Simulation summary

GGA-PBEsol predicts that YCuOS in Pmm2, no. 25 has a cell volume of 66.25 Å³, a number of atoms in the cell of 4 and a volume per atom of 16.56 Å³. r²SCAN predicts that WMoSe₆ in P4mm, no. 99 has a volume of the unit cell of 278.7 Å³ and a number of formula units Z of 1. r²SCAN+rVV10 predicts that AgHg2SbF6 in P-31m has a volume of the conventional unit cell of 156.4 Å³ and a number of formula units Z of 1. HSE06 gives Hg3Al2Se6 in R3 a volume of the conventional unit cell (hexagonal axes) of 925.4 Å³ and a number of formula units Z of 3. HSE06 gives SrCaAu₂Ga₂ in P3̄m1, no. 164 a volume of the conventional unit cell of 140.6 Å³ and a number of atoms in the cell of 6. r²SCAN gives KCoMoS₃ in P2₁/m, no. 11 a conventional cell volume (Z = 2) of 248.5 Å³. GGA-PBEsol predicts that MgLaCu₂ in Fm3̄m, no. 225 has a volume of the unit cell (16 atoms) of 313.9 Å³. r²SCAN+rVV10 gives NaNbO₃ in R3̄c, no. 167 a unit cell volume (hexagonal axes) of 351.9 Å³ and a number of formula units Z of 6. r²SCAN gives SrPtAlGaSi in C2, no. 5 a volume of the conventional unit cell (10 atoms) of 196.6 Å³. HSE06+D3 predicts that W₃S₁₄ in P3, no. 143 has a volume of the conventional unit cell (Z = 3) of 1154 Å³. LDA gives Ag3Bi in Pmmn a conventional cell volume of 155.3 Å³ and a number of formula units Z of 2. r²SCAN gives Ca₂RhAg in Fm3̄m, no. 225 a unit cell volume of 350.7 Å³ and a number of formula units Z of 4. LDA predicts that ordered Mg₀.₅Zn₀.₅Te in P4̄m2, no. 115 has a volume of the unit cell (4 atoms) of 117.5 Å³ and a volume per atom of 29.37 Å³. r²SCAN+D3(BJ) gives HfVSe₂Te₂ in P3̄m1, no. 164 a unit cell volume (Z = 1) of 149.7 Å³ and a volume per atom of 24.95 Å³. HISS gives Ag2NiGeSe4 in Pmn21 (remark: doubtful: it relaxed to a cell whose proportions differ from the given one's by over 8%) a conventional cell volume of 380.0 Å³, a number of atoms in the cell of 16 and a volume per atom of 23.75 Å³. r²SCAN gives LuWO₄Cl in C2/m, no. 12 a unit cell volume of 469.0 Å³, a number of atoms in the cell of 28 and a volume per atom of 16.75 Å³.